Simulation summary

crystal & space group & theory & result \\
\hline
Co2Zr8N & C2/m & r²SCAN & C44 48.5 GPa; C55 52.3 GPa; C66 55.4 GPa; C15 -5.0 GPa; C25 -18.8 GPa; C35 7.7 GPa \\
C18H18Eu2N2O22 & P-1 & r2SCAN+rVV10 & C44 15.9 GPa; C55 16.8 GPa; C66 17.5 GPa; C14 -4.0 GPa; C15 -4.6 GPa; C16 -1.3 GPa \\
FeYSi2 & P2_1/m & r²SCAN & C11 245 GPa; C12 75.0 GPa; C13 35.7 GPa; C22 227 GPa; C23 66.4 GPa; C33 209 GPa \\
Y5Gd3O12 & P1 & r²SCAN & C11 239 GPa; C12 99.1 GPa; C13 99.1 GPa; C22 234 GPa; C23 104 GPa; C33 235 GPa \\
MgBeSe2 & I-42d & r²SCAN & C11 96.6 GPa; C12 47.8 GPa; C13 50.2 GPa; C33 76.5 GPa; C44 42.2 GPa; C66 36.2 GPa \\
CoY2Si2 & C2/m & r²SCAN & C44 78.1 GPa; C55 62.5 GPa; C66 81.0 GPa; C15 -11.7 GPa; C25 3.5 GPa; C35 -2.3 GPa \\
CuBiCaSe3 & P2_1/m & r2SCAN+rVV10 & C44 15.6 GPa; C55 22.0 GPa; C66 39.5 GPa; C15 -2.9 GPa; C25 -1.5 GPa; C35 -2.8 GPa \\
CaAgZnGa2 & I-4m2 & r²SCAN & C11 101 GPa; C12 35.3 GPa; C13 57.7 GPa; C33 106 GPa; C44 29.4 GPa; C66 23.3 GPa \\